Computed values

crystal	space group	case	theory	remark	result	expt.
Fe3Co3S8	#166	-1.5% equibiaxial strain in (0001)	DFT (LDA)	-	magnetic moment 0.25 μB/atom	-
La2Be2I	#194	-	DFT (PBE)	-	density 5.47 g/cm³; energy above competing phases 70 meV/atom; cohesive energy 3.87 eV/atom; states at Fermi level 1.24 per eV per atom	-
Pt2Au	#227	-	DFT (PBE)	-	volume 17.4 Å³/atom	-
Zn(NH3)2I2	#42	-	HSE06+D3	-	calculated least direct gap 4.19 eV; density 3.45 g/cm³	-
TlFe2Se2	#63	-	DFT (r2SCAN)	-	formation energy -0.37 eV/atom	-
Li4UO5	#87	-	r²SCAN+rVV10	-	magnetic moment 0.00 μB/atom	-
tetragonal BiOI	#129	-	HSE06+D3	-	calculated least direct gap 2.60 eV; density 8.40 g/cm³; energy above competing phases -55 meV/atom	smallest direct gap 1.94 eV (298 K, optical absorption), density 7.92 g/cm³ (tetragonal, 298 K)
SnO	#31	free-standing 2D crystal, 4L	rVV10	-	cleavage energy 0.42 J/m2	-
Zr4GeSb2	#140	-	DFT (PBE)	-	volume 22.9 Å³/atom	-
Ca2Pd9B5	#156	-	DFT (PBE)	-	formation energy -0.36 eV/atom	-
rock-salt ScS	Fm-3m	-	DFT (LDA)	-	elastic constant C44 37.75 GPa; Poisson's ratio (Hill average) 0.271; longitudinal speed of sound in a polycrystal 7.305 km/s; transverse speed of sound in a polycrystal 4.097 km/s; elastic Debye temperature 531.6 K	-
RaCd2As2	#164	-	r²SCAN+rVV10	-	density-of-states mass of the electrons 0.06 mₑ; electron mass in the lightest direction 0.06 mₑ; electron mass in the heaviest direction 0.07 mₑ; electrons' distance to the next band at their edge 0.20 eV; density-of-states mass of the holes 0.47 mₑ; hole mass in the lightest direction 0.10 mₑ	-
sodalite-type ZnO	-	-	HSE06, on the structure from r²SCAN	-	electronic permittivity in HSE06 3.15	ZnO (P63mc): electronic permittivity 3.76
BiCdO2Cl	#11	-	hybrid DFT (HSE06)	without LO-TO splitting	highest zone-center phonon 575 cm-1	-
TiMo5Pt2	#115	-	PET-OMat-S (machine-learned potential)	-	lowest optical phonon at the zone centre (negative if imaginary) 79.39 cm⁻¹	-
CaFeVO5	#2	-	r²SCAN+U	-	volume 12.2 Å³/atom	-
Ga3AlN4	P3m1	Sn substituting for Al (site 1 of 2), 16.7% Sn	DFT (PBEsol)	doubtful	net spin moment of the cell 0.360 μB; largest spin moment on one atom 0.074 μB	-
TlCuMgSe2	#119	-	hybrid DFT (HSE06)	-	calculated least direct gap 1.97 eV	-
ZrNb2Fe3C	#141	-	DFT (r2SCAN)	-	density 7.65 g/cm³; cohesive energy 6.02 eV/atom; states at Fermi level 0.619 per eV per atom	-
Ti3Mo3Sn2	#155	-	DFT (r2SCAN)	-	magnetic moment 0.13 μB/atom	-
wurtzite BeO	#186	under 20 GPa	HSE03	-	calculated smallest direct gap 10.16 eV	BeO (P63mc) at ambient pressure: band gap 10.59 eV (ground-state structure, not zinc-blende; at Γ)
Cs4SbBr	#123	-	r²SCAN+rVV10	-	magnetic moment 0.00 μB/atom	-
MoPdSi2	#123	-	DFT (PBE)	-	formation energy -0.27 eV/atom	-
Cd3HgZn2Se6	#156	-0.75% equibiaxial strain in (0001)	DFT (PBE)	-	energy relative to the unstrained cell 0.949 meV/atom; mean in-plane stress, positive in tension -0.645 GPa	-